{"compound": "HfTa3Si2Ge2", "space_group": "Pm", "method": "PET-MAD-S 1.6 (machine-learned potential)", "conventional cell volume (8 atoms) [Å³]": 128.7}
{"compound": "Ti2P", "space_group": "P-62m", "method": "SevenNet-0 (machine-learned potential)", "unit-cell volume (9 atoms) [Å³]": 132.8}
{"compound": "brucite Mg(OH)2", "method": "rVV10", "conventional cell volume (Z = 1) [Å³]": 40.95}
{"compound": "Pb5SnSe6", "space_group": "P-3m1", "method": "HSE", "unit cell volume [Å³]": 348.4, "number of atoms in the cell": 12, "volume per atom [Å³]": 29.03}
{"compound": "PdPtSi2S6", "space_group": "Cm", "method": "DFT-LDA", "conventional cell volume [Å³]": 383.5, "number of formula units Z": 2}
{"compound": "BeZn4S5", "space_group": "I-4m2", "method": "PBEsol+U", "unit-cell volume [Å³]": 350.0, "number of formula units Z": 2, "volume per atom [Å³]": 17.50}
{"compound": "Ba3PdO4", "space_group": "I4/mmm", "method": "WC", "volume of the unit cell [Å³]": 285.4, "number of formula units Z": 2}
{"compound": "ScAl2B5N8", "space_group": "P3m1", "method": "HSE06+D3(BJ)", "volume of the unit cell [Å³]": 165.4, "number of atoms in the cell": 16, "volume per atom [Å³]": 10.34}
{"compound": "La7Ir5", "space_group": "C2/m", "method": "r²SCAN", "unit cell volume [Å³]": 671.3, "number of atoms in the cell": 24, "volume per atom [Å³]": 27.97}
{"compound": "In2AsP", "space_group": "P21/m", "method": "PET-MAD-S 1.6 (machine-learned potential)", "unit cell volume [Å³]": 436.5, "number of formula units Z": 4, "volume per atom [Å³]": 27.28}
{"compound": "PtAg", "space_group": "Pm-3m", "method": "r²SCAN", "cell volume (2 atoms) [Å³]": 32.56}
{"compound": "LaSn", "space_group": "P21/m", "method": "GGA-PBEsol", "conventional cell volume (Z = 2) [Å³]": 123.8}
{"compound": "CoRh2InB", "space_group": "P4/mmm", "method": "r²SCAN", "cell volume [Å³]": 66.40, "number of formula units Z": 1}
{"compound": "VMoSSe3", "space_group": "P3m1", "method": "DFT-LDA", "remark": "doubtful", "volume of the unit cell [Å³]": 109.7, "number of atoms in the cell": 6}
{"compound": "Mg14AlSi", "space_group": "Amm2", "method": "r²SCAN", "unit cell volume (32 atoms) [Å³]": 683.8}
{"compound": "Au3VTe4", "space_group": "P-43m", "method": "DFT-LDA", "conventional cell volume (Z = 1) [Å³]": 226.0}
{"compound": "Hg3S2Te", "space_group": "Imm2", "method": "r²SCAN", "volume of the unit cell [Å³]": 348.6, "number of atoms in the cell": 12}
{"compound": "Ba2FeInO6", "space_group": "Fm-3m", "method": "HSE", "remark": "not the ground state", "cell volume (Z = 4) [Å³]": 522.1}
{"compound": "SrAgTeBr", "space_group": "P4/nmm", "method": "TPSS", "unit cell volume [Å³]": 227.1, "number of formula units Z": 2}
{"compound": "La2LuAlO6", "space_group": "C2/m", "method": "HSE", "cell volume V [Å³]": 254.6, "number of formula units Z": 2}
{"compound": "Al2S3", "space_group": "Cc", "method": "PBE+D3(BJ)", "unit cell volume (20 atoms) [Å³]": 414.3}
{"compound": "FePt2Ni", "space_group": "P4/mmm", "method": "PET-OMat-S (machine-learned potential)", "volume of the unit cell [Å³]": 54.68, "number of formula units Z": 1}
{"compound": "V4Co6BGe6", "space_group": "P-31m", "method": "GGA-PBE", "volume of the unit cell (Z = 1) [Å³]": 217.4, "volume per atom [Å³]": 12.79}
{"compound": "TiPS", "space_group": "P4/nmm", "method": "GGA-PBEsol", "unit cell volume [Å³]": 85.51, "number of formula units Z": 2}